First-principles data

Al<sub>5</sub>PAsSb<sub>3</sub> (#44), at 1 GPa by HSE => calculated smallest direct gap 1.536 eV
α-hexaboron monoxide by rVV10 => isotropic shear modulus 209 GPa, isotropic Young's modulus 480 GPa, isotropic Poisson's ratio 0.147, elastic constant C11 584 GPa, elastic constant C12 117 GPa, elastic constant C13 50.1 GPa; vs experimental value: shear modulus 198 GPa (ceramic, 298 K, with <1% B2O3, extrapolated to zero porosity), Young's modulus 459 GPa (ceramic, 298 K, with <1% B2O3, extrapolated to zero porosity)
Ba<sub>2</sub>Zn<sub>4</sub>InGa<sub>3</sub> (#115) by r²SCAN => nearest neighbours (Zn–Ga) 2.64 Å, nearest neighbours (Zn–In) 2.75 Å, nearest neighbours (Ba–Zn) 3.46 Å
Ba<sub>2</sub>LaRu<sub>0.75</sub>Bi<sub>0.25</sub>O<sub>6</sub> (#2), random alloy by HSE => calculated band gap 2.60 eV
amorphous Al1O0.33N0.78 on 4H-SiC by r²SCAN with hybrid band edges (remark: a learned potential made the glass) => hole barrier 0.684 eV
SnV<sub>4</sub>Se<sub>8</sub> (#12) by r²SCAN => mean Bader charge (Sn) 1.13 e, mean Bader charge (V) 1.37 e, mean Bader charge (Se) -0.83 e
SiO<sub>2</sub>(100) [I-42d]/hexagonal MoSe<sub>2</sub>(0001) junction, fit 2 by r²SCAN+rVV10 => shortest distance across 2.54 Å
Ba<sub>2</sub>MgGa<sub>2</sub>P<sub>4</sub> (#12), electrons by r²SCAN with spin–orbit coupling (remark: The undoped crystal's own electrons and holes change the coefficient by 10 μV/K or more up to 10¹⁸ per cm³ at 600 K and up to 10¹⁹ at 900 K, and the second set's often at heavier doping and lower temperature too. Those values hang on the gap, and on giving electrons and holes the same relaxation time. r2SCAN usually makes a gap too narrow. HSE06 gives these bands a gap of 0.91 eV) => highest power factor over relaxation time (300 K) 19 ×10¹⁰ W/(m K² s), highest power factor over relaxation time (600 K) 35 ×10¹⁰ W/(m K² s), highest power factor over relaxation time (900 K) 44 ×10¹⁰ W/(m K² s)
MnCo<sub>2</sub> (#63) by r²SCAN => electrons per atom (filled shells, Mn 3d) 5.8, band centre from the Fermi level (filled shells, Mn 3d) -2.15 eV, electrons per atom (filled shells, Co 3d) 7.7, band centre from the Fermi level (filled shells, Co 3d) -2.72 eV
ZrOs (#221), (100)-oriented surface by LDA => work function 3.91 eV
zinc-blende ZnTe, chlorine at the tellurium position next to nitrogen at the tellurium position by HSE (remark: the host may rearrange around Cl_Te–N_Te(-2); shallow levels aren't counted) => lowest stable charge -2 e
BaPdSn (#198) by r²SCAN => states at Fermi level with spin-orbit coupling 0.22 per eV per atom
La<sub>3</sub>AlVS<sub>7</sub> (#173), temperature: 300 K by r²SCAN => lattice thermal conductivity (a) 1.8 W/(m K), lattice thermal conductivity (b) 1.8 W/(m K), lattice thermal conductivity (c) 3.1 W/(m K)
Ba2VN3 (Cmce) by HSE => calculated least direct gap 2.40 eV, calculated band gap with spin-orbit coupling 2.40 eV
ordered ZnTe<sub>0.75</sub>Se<sub>0.25</sub> (#215), cobalt at the zinc position, at the chemical potential limit most favorable to the defect by r²SCAN+rVV10 with HSE06 band edges => formation energy with Fermi level in mid gap 0.40 eV
ordered Ga<sub>0.4</sub>Al<sub>0.6</sub>N (#44) by rMGGAC (remark: doubtful: the run may have ended in a false, metastable or unconverged electronic or spin state) => hole mass (harmonic mean over directions) 0.917 m_e
LaMnOSe<sub>2</sub> (#12) by r²SCAN => magnetisation 0.48 T, spin polarisation at Fermi level 91 %
A-site-ordered BaNdMn<sub>2</sub>O<sub>6</sub> by r²SCAN+U => states at the Fermi level 0.094 per eV per atom
YAlCl<sub>6</sub> (#5), ε<sub>biax</sub> = +2% in the (001) plane, all other strains zero by HSE06+BSE => binding energy of the lowest direct exciton 1.443 eV, energy of the lowest bright exciton 4.665 eV, refractive index at 589 nm with excitons 1.872
La2WN4 (Fddd), at 600 K by r²SCAN => median free path (heat carriers) 16 nm, median speed (heat carriers) 2.5 km/s, median lifetime (heat carriers) 5.9 ps
HfPt<sub>3</sub>Si<sub>4</sub> (#6) by HSE (remark: doubtful: it includes the strain energy of another functional's geometry) => formation energy -0.67 eV/atom
LaTlSe<sub>2</sub> (#166) by r²SCAN => calculated band gap 2.00 eV
Sc<sub>6</sub>Ru<sub>5</sub>Cu (#71) by r²SCAN => nearest neighbours (Sc–Ru) 2.74 Å, nearest neighbours (Sc–Cu) 2.80 Å
Na2Y2PaS6 (C2/m) by HSE => calculated band gap 1.85 eV